DFT results

compound; space group; theory; result
TaReS2Te2; P3m1; rev-vdW-DF2; "conventional cell volume 131.4 Å³; number of atoms in the cell 6"
ordered PbSn0.5Ge0.5P2; I-4; HSE; conventional cell volume (16 atoms) 410.1 Å³
LiTi2V2O6; C2/m; r²SCAN; "conventional cell volume (Z = 2) 213.4 Å³; volume per atom 9.700 Å³"
ZrGe2Si3N8; R-3m; revPBE; conventional cell volume (hexagonal axes, Z = 3) 425.0 Å³
ordered Ba0.5Ca0.5WO4; I-4; LDA; conventional cell volume (24 atoms) 338.9 Å³
yttrium gallium oxide (YGaO3); C2/m; MACE-MPA-0 (machine-learned potential); "conventional cell volume 278.3 Å³; number of formula units Z 4; volume per atom 13.92 Å³"
strontium zinc oxide (Sr3ZnO4); I-42m; r²SCAN; "conventional cell volume 265.7 Å³; number of atoms in the cell 16"
lithium strontium nickel nitride (Li2Sr2Ni2N3); I4/mmm; r²SCAN; "conventional cell volume 291.8 Å³; number of atoms in the cell 18"
AlSBr; P213; r²SCAN; "conventional cell volume 1341 Å³; number of atoms in the cell 48; volume per atom 27.94 Å³"
intermetallic RuCo2CuAl4; I4/mmm; PET-OMat-S (machine-learned potential); conventional cell volume (16 atoms) 199.9 Å³
intermetallic Sr2Rh2Sn; Immm; GGA-PBEsol; conventional cell volume (Z = 2) 237.9 Å³
La8Sc8SbAsSe20Br2; P1; r²SCAN; "conventional cell volume 1056 Å³; number of atoms in the cell 40"
phosphorus (P); Cmce; PBE+D3(BJ); conventional cell volume (8 atoms) 141.1 Å³
intermetallic ZnRuGa; Cmcm; r²SCAN+SOC; "conventional cell volume 166.0 Å³; number of atoms in the cell 12"
Ru6Al5As; Immm; r²SCAN; "conventional cell volume 318.5 Å³; number of atoms in the cell 24"
intermetallic BaZnInGa2; Imm2; r²SCAN; "conventional cell volume 238.0 Å³; number of formula units Z 2"